crystal & space group & theory & result \\
\hline
tetragonal CdSr2Ba & I4/mmm, #139 & PET-OMat-S (machine-learned potential) & formation energy -0.17 eV/atom \\
tetragonal Ni9Mn2Hf & P4/mmm, #123 & PBEsol+DMFT & largest screened d-shell local moment in the paramagnetic phase 3.520 μB; largest instantaneous d-shell magnetic moment 3.683 μB \\
cubic ZnAgCuTi & F-43m, #216 & r2SCAN & unscreened plasma energy of the conduction electrons 4.07 eV; lowest plasmon frequency 12.86 eV; −ε′/ε″ (633 nm) 0.04; percentage of solar radiation absorbed by an opaque slab 48 %; daylight transmittance of a 10 nm film 37 %; mean interband ε″ (800–2500 nm) 29 \\
Y4CuAt5 & C2/m & r2SCAN+rVV10 & mean Bader effective charge Q_B of Y 1.60 e; mean Bader effective charge Q_B of Cu -2.70 e; mean Bader effective charge Q_B of At -0.74 e \\